Calculated properties

r2SCAN+rVV10 predicts that BaCsI₃ (space group P4/nmm, no. 129) has a frequency of the lowest-lying optical mode of 25 1/cm and a phonon ω_max of 112 1/cm.
HSE06 gives CdHgO₂ (space group C2/m, no. 12) a theoretical band-gap energy of 1.97 eV.
r2SCAN predicts that BaSrZr2O6 (space group Cmmm) has a formation energy of -3.57 eV/atom.
r2SCAN predicts that CuF₈Ta (space group C2/m, no. 12) (remark: the magnetic order is undecided) has a magnetization M of 0.20 Bohr magnetons per atom.
PBEsol predicts that GaN₃Sc₂ (space group P3̄m1, no. 164) has a static dielectric constant of 45.8.
PBEsol gives fluorite-type LuH2 (space group Fm-3m) (at 4 GPa) a D(E) averaged from about 0.2 eV below to about 0.2 eV above EF of 0.187 states/eV per atom, a Fermi velocity averaged over the Fermi surface of 7.297 10⁵ m/s, a direction-averaged Drude plasma frequency of 5.231 eV and a bulk resistivity × MFP, directional mean of 13.39 10⁻¹⁶ Ω m².
PET-OMAD-S (machine-learned potential) gives CuIr (space group Pmmn, no. 59) a volume per atom of 13.0 A^3/atom.
PBE+D3 gives β-ClCs an E − E(CsCl-type) of -1.37 meV atom⁻¹.